Calculated properties

formula & symmetry & method & K_0 [GPa] \\
\hline
ordered SrBr1.6Cl0.4 & P4/n & r2SCAN & 29 \\
BaPd2BiAs & P21/m & r2SCAN & 71 \\